Simulation summary

| Formula | Space group | Case | Method | Result |
|---|---|---|---|---|
| orthorhombic Mn3CoRh2As3 | Amm2, no. 38 | - | DFT (r2SCAN) | energy above the hull (EAH) 15 meV per atom; energy of cohesion 4.21 eV/atom; Fermi-level density of states 0.57 per eV per atom; bare Sommerfeld coefficient 12.06 mJ/(mol K²); crystallographic density D_x 8.35 g/cm³ |
| orthorhombic TaNiAl | Imma, no. 74 | - | PBEsol+DMFT | Sommerfeld parameter γ 7.578 mJ/(mol K²) |
| Sr6In5Al | Cmmm | - | DFT (r2SCAN) | energy above the hull (EAH) 50 meV per atom; energy of cohesion 2.66 eV/atom; Fermi-level density of states 0.51 per eV per atom; bare Sommerfeld coefficient 14.4 mJ/(mol K²); crystallographic density D_x 4.73 g/cm³ |
| tetragonal V2MoPt | P4/mmm, no. 123 | - | DFT (r2SCAN) | energy above the hull (EAH) 88 meV per atom; energy of cohesion 5.50 eV/atom; Fermi-level density of states 0.88 per eV per atom; bare Sommerfeld coefficient 8.32 mJ/(mol K²); crystallographic density D_x 11.28 g/cm³; formation energy per atom including spin-orbit coupling -0.342 eV/atom |
| TlSrPS4 | Pnma | - | r2SCAN+rVV10 | constant-volume heat capacity at 50 K 62.3 J/(mol K); constant-volume heat capacity at 100 K 102.2 J/(mol K); constant-volume heat capacity at 200 K 139.3 J/(mol K); constant-volume heat capacity at 298 K 154.7 J/(mol K); constant-volume heat capacity at 600 K 168.7 J/(mol K); constant-volume heat capacity at 1000 K 172.2 J/(mol K) |
| Ta5Ge3 | I4/mcm | - | DFT (r2SCAN) | V(300 K) 16.59 A^3/atom; mass density at 300 K 14.04 g/cm³; static bulk modulus 208 GPa; bulk modulus of elasticity at 0 K 206 GPa; bulk modulus of elasticity at 300 K 202 GPa; constant-pressure heat capacity at 300 K 193.6 J/(mol K) |
| trigonal Pt4Cu3Al2 | P-3m1, no. 164 | - | DFT (r2SCAN) | energy above the hull (EAH) 54 meV per atom; energy of cohesion 5.24 eV/atom; Fermi-level density of states 0.20 per eV per atom; bare Sommerfeld coefficient 4.32 mJ/(mol K²); crystallographic density D_x 13.96 g/cm³; formation energy per atom including spin-orbit coupling -0.594 eV/atom |
| tetragonal TiPt2Al5 | I4/mmm, no. 139 | uniaxially strained by -1.2% along [100] | PBEsol+DMFT | Sommerfeld parameter γ 6.984 mJ/(mol K²) |